Calculations on VWCr2 (P4/mmm) with r2SCAN yield a μ_0M of 0.15 T and a P(E_F) of -41 %.
With PBEsol+DMFT, we obtain for Al4 Co1 Ir5 (P4/mmm) a max. long-lived d moment (PM state) of 1.825 μB and a max. instantaneous d moment of 2.012 μB.